Simulation summary

| compound | space group | functional | R(450 nm) [%] | R(550 nm) [%] | R(633 nm) [%] | R(650 nm) [%] |
|---|---|---|---|---|---|---|
| Ag₂Ga₅Mg | Pbam | r2SCAN | 80 | 80 | 80 | 80 |
| Sr2Pt7AlAs3 | I-4m2 | r2SCAN | 45 | 52 | 53 | 53 |
| Ta3Al2Si4 | C2 | r2SCAN | 45 | 45 | 46 | 46 |
| Y2Te5 | Cmcm | r2SCAN+rVV10 | 35 | 28 | 53 | 56 |
| AuBa₂In₄Zn₃ | P-4m2 | r2SCAN | 54 | 55 | 59 | 60 |
| HfTiPd | P4/nmm | r2SCAN | 52 | 57 | 65 | 65 |
| Cu3Se2 | R3m | r2SCAN | 21 | 23 | 15 | 13 |
| Pd₂ScTi | Fm-3m | r2SCAN | 26 | 36 | 68 | 71 |